Computed values

- Y4AuCu2Zn in R-3m: r²SCAN cell volume V (hexagonal axes, Z = 3) 524.8 Å³
- Sc3GaN4 in C2/m: PBEsol cell volume V (16 atoms) 172.9 Å³
- HfPd3 in Pm-3m: r²SCAN cell volume V (4 atoms) 63.09 Å³
- Na5VO4F2 in P21: r²SCAN cell volume V 314.2 Å³, number of formula units Z 2